First-principles data

| Crystal | Space group | Case | Theory | Remark | Result |
|---|---|---|---|---|---|
| Pt2Sc3Mg | P4/mmm | - | r2SCAN+SOC | - | enthalpy of formation -0.91 eV/atom |
| V2O5(001)/Au(111) interface | - | - | r2SCAN+rVV10 | this method failed a lab check: a work of adhesion's change between two substrates | interfacial work of separation 0.49 J m⁻²; adhesion work (no more than twice the surface energy of the metal) 0.49 J m⁻²; equilibrium contact angle 127 degrees |
| diamond cubic Si | Fd-3m | complex formed by B at a substitutional site and the F interstitial (B_Si–F_i) | HSE06 | - | E_b (isolated defects minus complex) for E_F at the VBM 0.64 eV; E_b (isolated defects minus complex) for E_F at midgap 0.64 eV; E_b (isolated defects minus complex) for E_F at the CBM -0.04 eV; E_b (isolated defects minus complex) for neutral pair from neutral constituents 1.78 eV |
| Lu3B5O12 | Pmna | substitutional Cl on the O site (Cl_O), Wyck. 4h, x/a = 0, y/b = 0.24, z/c = 0.07, allowed chemical potentials that minimize the defect's E_f | r2SCAN with HSE06 band edges | - | energy of formation for net charge +1 with the electron chemical potential at the VBM -1.12 eV; energy of formation for net charge -1 with the electron chemical potential at the VBM 10.55 eV |
| NaRaScSi2O7 | P21/m | - | r2SCAN | - | V_zz(Na) -0.93 ×10²¹ V/m²; electric field gradient asymmetry η at the sodium nucleus 0.30; absolute value of the nuclear quadrupole coupling constant of sodium 2.34 MHz; Na NQR frequency ν_NQR (highest line) 1.19 MHz; V_zz(Ra) -15.1 ×10²¹ V/m²; electric field gradient asymmetry η at the radium nucleus 0.53 |
| La2CuIrO6 | P21/m | - | r2SCAN+U | - | net magnetization 0.10 μB per atom |
| Cs7Ca4N45 | P-1 | - | r2SCAN | - | Cs 5p orbital occupancy per atom 6.0; occupied Cs 5p band center relative to the valence band maximum -7.13 eV; N 2p orbital occupancy per atom 3.3; occupied N 2p band center relative to the valence band maximum -4.15 eV |
| C26H32N2O2 | P1 | - | HSE06 | - | calculated direct band gap 3.25 eV; calculated band gap with SOC 3.25 eV |
| K8OI3Cl3 | R-3m | - | r2SCAN+rVV10 | - | V_zz(O) -0.105 ×10²¹ V/m²; electric field gradient asymmetry η at the oxygen nucleus 0.00; absolute value of the nuclear quadrupole coupling constant of oxygen 0.065 MHz; O NQR frequency ν_NQR (highest line) 0.020 MHz; V_zz(I) 6.53 ×10²¹ V/m²; electric field gradient asymmetry η at the iodine nucleus 0.92 |
| AuLaBaTe2Se | Cmcm | negative charge carriers (e⁻) | HSE06+SOC | - | maximum PF/τ at room temperature 4.7 ×10¹⁰ W/(m K² s); maximum PF/τ at 600 K 15 ×10¹⁰ W/(m K² s); maximum PF/τ at 900 K 28 ×10¹⁰ W/(m K² s) |
| NiTlLiF6 | P42nm | - | r2SCAN+U | - | Ni-projected spin moment magnitude from a calculation with spin-orbit coupling 1.75 μ_B |
| Ga2V3HfC2 | P3m1 | - | PET-OMAD-S (machine-learned potential) | - | G_VRH 107.5 GPa; Young's modulus (Voigt–Reuss–Hill average) 263.0 GPa; second-order elastic constant C11 285.2 GPa; second-order elastic constant C12 79.61 GPa; second-order elastic constant C13 104.5 GPa; second-order elastic constant C33 277.0 GPa |
| ZnPbS2 | Pmn21 | - | GLLB-SC | - | directionally averaged hole effective mass (harmonic mean) 0.389 m₀ |
| TaSr2BaN3 | Amm2 | - | HSE06 | - | calculated band gap E_g 1.53 eV |
| AlZnON | R3m | temperature: 300, grain: 2 | r2SCAN | - | lattice thermal conductivity along [001] at room temperature obtained by solving the BTE with r2SCAN force constants 42.45 W/m·K |
| PaY2Tl2Se6 | C2/m | - | r2SCAN+rVV10 | - | energy separation to the next valence band of the same spin 1.18 eV; absolute energy difference between the majority- and minority-spin VBMs 1.10 eV |
| W3Sc2Si4 | P21/c | - | r2SCAN | - | worst-axis resistivity scaling figure of merit ρ_0 × λ 50.5 ×10⁻¹⁶ Ω m² |
| ScYO3 | P63cm | - | r2SCAN | signs depend on the cell's orientation | SHG coefficient d33 0.85 pm/V; SHG coefficient d31 -0.38 pm/V |
| RhTi2Ge2 | P4/mbm | - | r2SCAN | - | V_zz(Ti) -2.79 ×10²¹ V/m²; electric field gradient asymmetry η at the titanium nucleus 0.56; absolute value of the nuclear quadrupole coupling constant of titanium 16.7 MHz; Ti NQR frequency ν_NQR (highest line) 3.45 MHz; V_zz(Rh) -6.31 ×10²¹ V/m²; electric field gradient asymmetry η at the rhodium nucleus 0.00 |
| C16H12CdN6O4 | C2/c | - | r2SCAN+rVV10 | - | m_e* 12.00 m₀ |
| PuHgRbSe3 | Cmcm | - | r2SCAN+rVV10 | - | average volume of rubidium atoms by Bader partitioning 28.3 Å3; average volume of mercury atoms by Bader partitioning 24.2 Å3; average volume of plutonium atoms by Bader partitioning 21.3 Å3; average volume of selenium atoms by Bader partitioning 35.5 Å3 |
| Al9Cu4Y11 | Cmmm | - | r2SCAN | - | enthalpy of formation -0.42 eV/atom |
| BiLaCs2Te4 | P2/m | - | WC | - | calculated band gap E_g 1.42 eV |
| Pt4PrB | P6/mmm | - | r2SCAN | - | average volume of praseodymium atoms by Bader partitioning 18.7 Å3; average volume of platinum atoms by Bader partitioning 18.6 Å3; average volume of boron atoms by Bader partitioning 6.3 Å3 |
| C30H30Er2N2O16 | P-1 | - | r2SCAN+rVV10 | - | effective mass of holes in a direction inclined at 3° to [01−1] 5.8 m₀; effective mass of holes in a direction inclined at 4° to [011] 46 m₀ |
| Cd4TeSe3 | P-43m | In on Cd's site | r2SCAN+rVV10 with HSE06 band edges | further charges may be stable | transition level ε(+1/0) measured from the VBM 1.39 eV; transition level ε(+1/0) measured down from the CBM 0.01 eV |
| Ta3Ir6CuAu2 | Immm | - | optB88-vdW | - | near-Fermi-level density of states (DOS, window half-width ≈ 0.4 eV) 0.601 states/eV per atom |
| Co4YB4 | P42/n | - | r2SCAN | - | fractional change in magnetic moment per fractional change in volume 15.9; incompressibility K 221 GPa |
| ordered Cd0.625Hg0.375S | P3m1 | P3m1 ordering, 25% unlike pairs | r2SCAN | - | median optical transition energy E_med 5.075 eV |
| NbInO4 | P2/c | substitutional Mg on the In site (Mg_In) | r2SCAN with HSE06 band edges | - | no-phonon line energy for electron trapping by the defect in charge state 0 3.88 eV; structural relaxation energy after a defect of charge 0 captures an electron 1.26 eV; average phonon energy for electron capture in charge state 0 56 meV; lower bound to the Huang-Rhys S factor for electron capture at a centre in charge state 0 22.7; classical electron capture barrier for charge state 0 1.35 eV; luminescence band maximum for radiative capture of an electron by the defect with charge 0 2.62 eV |
| CuYBaS3 | Cmcm | - | r2SCAN | - | position of the strongest infrared absorption band 197 cm⁻¹; IR intensity of the most intense mode 805 km/mol; sum of IR intensities 2227 km/mol; maximum polar LO phonon wavenumber 333 cm⁻¹ |
| face-centered cubic Au | - | neutral vacancy (Va_Au), under gold-rich conditions | r2SCAN | - | unrelaxed defect formation energy 0.59 eV |